Simulation summary

Cu3Ti2Si(10-10) (P6_3/mmc, hexagonal), d_slab = 4.2 Å by PBEsol+DMFT → electronic heat capacity coefficient γ 49.140 mJ/(mol K²)
amorphous nickel-tungsten-boron (50 at.% Ni, 15 at.% W and 35 at.% B) by DFT (r2SCAN) (remark: a learned potential made the glass) → vibrational entropy at 300 K 2.81 k_B per atom, zero-point energy 56.7 meV/atom